Within r²SCAN, tetragonal SrAu₂Ga₂ (space group P4/nmm) is found to have a conventional cell volume of 213.7 Å³ and a number of formula units Z of 2.
ZnGa2Se4 (space group P-42m) was studied in LDA, where its conventional cell volume equals 159.7 Å³, its number of formula units Z equals 1 and its volume per atom equals 22.82 Å³.
orthorhombic zinc metastannate (ZnSnO₃) (space group Amm2) was studied in PBE0+SOC, where its conventional cell volume equals 167.1 Å³, its number of formula units Z equals 2 and its volume per atom equals 16.71 Å³.
Within r²SCAN, rhombohedral InB₄N₂As₃ (space group R3m) is found to have a conventional cell volume (hexagonal axes, 30 atoms) of 377.2 Å³.
SnCdS2 (space group P4/mmm) was studied in PET-OMAD-S (machine-learned potential), where its conventional cell volume (Z = 1) equals 86.08 Å³.
orthorhombic YGe₂NbO₆ (space group Amm2) was studied in SevenNet-l3i5+D3(BJ) (machine-learned potential), where its conventional cell volume (Z = 2) equals 311.1 Å³ and its volume per atom equals 15.55 Å³.
Within r2SCAN0, CsCl-type LuPd (space group Pm3̄m) is found to have a conventional cell volume of 40.14 Å³ and a number of atoms in the cell of 2.
Within r²SCAN, rhombohedral Cs₃KHf₄Te₈ (space group R3m) is found to have a conventional cell volume (hexagonal axes) of 1616 Å³ and a number of atoms in the cell of 48.
Within r²SCAN, Hf6AlAs2 (space group P-62m) is found to have a conventional cell volume (Z = 1) of 175.2 Å³.
tetragonal CsKRb₂Ca₄As₄ (space group I4mm) was studied in GGA-PBEsol, where its conventional cell volume equals 820.4 Å³, its number of atoms in the cell equals 24 and its volume per atom equals 34.18 Å³.
hexagonal silver chloride (AgCl) (space group P6₃mc) was studied in PBEsol+U, where its conventional cell volume (4 atoms) equals 101.7 Å³.
Within PET-OMat-S (machine-learned potential), tetragonal ordered LiCl₀.₈Br₀.₂ (space group I4/mmm) is found to have a conventional cell volume of 357.1 Å³, a number of atoms in the cell of 20 and a volume per atom of 17.85 Å³.
chalcopyrite cadmium tin phosphide (space group I4̄2d) was studied in OFR2, where its conventional cell volume equals 402.9 Å³ and its number of formula units Z equals 4.
Within HSE, cubic perovskite strontium ferrate(IV) (space group Pm3̄m) is found to have a conventional cell volume of 56.37 Å³ and a number of atoms in the cell of 5.
monoclinic MgHg₂Zn₃O₆ (space group C2) was studied in GGA-PBEsol, where its conventional cell volume equals 324.4 Å³ and its number of formula units Z equals 2.
Within PET-OMAD-S (machine-learned potential), orthorhombic ordered Ge₀.₁₂₅Si₀.₈₇₅ (space group Pmm2) is found to have a conventional cell volume (8 atoms) of 162.5 Å³.
orthorhombic Pd₅Tl (space group Cmmm) was studied in GGA-PBEsol, where its conventional cell volume equals 186.6 Å³, its number of atoms in the cell equals 12 and its volume per atom equals 15.55 Å³.
cubic ScPb₂TaO₆ was studied in GGA-PBE, where its conventional cell volume (Z = 4) equals 550.1 Å³ and its volume per atom equals 13.75 Å³.
tetragonal Mn₆C₂O (space group P4₂/mnm) was studied in GGA-PBEsol, where its conventional cell volume equals 177.0 Å³ and its number of formula units Z equals 2.
monoclinic CuAu (space group C2/m) was studied in EAM (force field), where its conventional cell volume equals 174.8 Å³ and its number of formula units Z equals 6.
Within SevenNet-l3i5 (machine-learned potential), chalcopyrite-type zinc tin antimonide is found to have a conventional cell volume of 523.9 Å³, a number of formula units Z of 4 and a volume per atom of 32.74 Å³.
Within GGA-PBEsol, monoclinic Tl₄CdHgS₄ (space group P2/m) is found to have a conventional cell volume of 265.8 Å³ and a number of formula units Z of 1.
Sr11Ta3O18 (space group P321) was studied in r²SCAN, where its conventional cell volume (64 atoms) equals 992.6 Å³.
Within SevenNet-0 (machine-learned potential), orthorhombic Nb₂VN₃ (space group Amm2) is found to have a conventional cell volume (12 atoms) of 125.9 Å³.
Within GGA-PBE, AlSb (space group F-43m) is found to have a conventional cell volume of 244.5 Å³, a number of formula units Z of 4 and a volume per atom of 30.56 Å³.
Within GGA-PBEsol, hexagonal InGeSb (space group P6₃mc) is found to have a conventional cell volume (Z = 2) of 154.3 Å³.
monoclinic Sb₄Se₄I₃Cl (space group Cm) was studied in r2SCAN+D3(BJ), where its conventional cell volume equals 769.7 Å³ and its number of formula units Z equals 2.
monoclinic ScAlSi₂O₇ (space group C2) was studied in SevenNet-0 (machine-learned potential), where its conventional cell volume equals 235.8 Å³, its number of formula units Z equals 2 and its volume per atom equals 10.72 Å³.
skutterudite rhodium triantimonide was studied in r²SCAN, where its conventional cell volume equals 808.0 Å³ and its number of formula units Z equals 8.
Within PET-OMAD-S (machine-learned potential), monoclinic Sn₂HfGeAs₄ (space group Cm) is found to have a conventional cell volume (16 atoms) of 451.6 Å³.
monoclinic Cs₈CrO₅(N₃)₃F (space group C2) was studied in r²SCAN, where its conventional cell volume (48 atoms) equals 1209 Å³.
Within GGA-PBE, tetragonal HfSnO₄ (space group P4̄2₁m) is found to have a conventional cell volume (12 atoms) of 152.9 Å³ and a volume per atom of 12.74 Å³.